DFT results

PbInFr (P4/nmm)
functional: r2SCAN meta-GGA
mean Bader charge on francium atoms: 0.63 e
mean Bader charge on indium atoms: 0.02 e
mean Bader charge on lead atoms: -0.65 e

Ba8PtO2 (C2/m)
functional: r2SCAN+rVV10
principal component of the electric field gradient at the oxygen site: -0.76 ×10²¹ V/m²
O quadrupolar asymmetry parameter ηQ: 0.13
magnitude of CQ(O): 0.473 MHz
highest NQR transition frequency for O: 0.141 MHz

Pd6NbSc (P4/mmm)
functional: r2SCAN meta-GGA
cell parameter a: 3.946 Å
c-axis length: 7.933 Å

C8H8N4S (P-1)
functional: r2SCAN+rVV10
stiffness coefficient c44: 3.2 GPa
stiffness coefficient c55: 14.5 GPa
stiffness coefficient c66: 5.6 GPa
stiffness coefficient c14: -1.5 GPa
stiffness coefficient c15: -3.3 GPa
stiffness coefficient c16: -2.8 GPa

ZnBa2SbN (P2_1/m), at 600 K
functional: r2SCAN+rVV10
lattice thermal conductivity: 1.1 W/mK
lattice contribution to thermal conductivity in the isotopically pure limit: 1.1 W/mK
lattice thermal conductivity κL for 100 nm grains: 0.93 W/mK
thermal diffusivity due to phonons: 0.78 mm²/s
isochoric volumetric heat capacity: 1.44 MJ/(m³ K)
heat-capacity-weighted anharmonic phonon linewidth as a percentage of frequency: 5.9

TiBa4Sb4 (P4_2/nmc), C_{Sb} defect
functional: r2SCAN+rVV10 with HSE06 band edges
(+/0) charge transition level above the VBM: 0.20 eV
(+/0) charge transition level below the CBM: 0.88 eV
(0/-) charge transition level above the VBM: 0.25 eV
(0/-) charge transition level below the CBM: 0.83 eV

Y6Ge2BiSe3 (C2/m)
functional: r2SCAN+rVV10
N(EF): 0.19 per eV per atom

monoclinic hafnia (P2_1/c), Ca_{Hf}-Sn_{Hf}
functional: HSE06 hybrid DFT
remark: some electrons of Ca_Hf–Sn_Hf(-4) may be the host's own; shallow levels aren't counted
most negative stable charge state: -4 e

Cu43Pt5K2 (P3)
functional: r2SCAN meta-GGA
density: 8.95 g/cm³
energy relative to competing phases: 28 meV per atom
energy of cohesion: 3.99 eV/atom
total DOS at the Fermi energy: 0.31 per eV per atom

antiperovskite RhFe3N
functional: r2SCAN+SOC
Fe orbital moment for magnetization along the a axis: 0.062 μB
Rh orbital moment for magnetization along the a axis: 0.077 μB
N orbital moment for magnetization along the a axis: 0.003 μB

TiPoO4 (Pnna)
functional: r2SCANh, of the electrons alone, at long wavelengths
birefringence: 0.271
refractive index: 2.494

AlScGa4Y2N8 (Amm2)
functional: DFT (PBEsol)
V/N: 13.0 Å^3/atom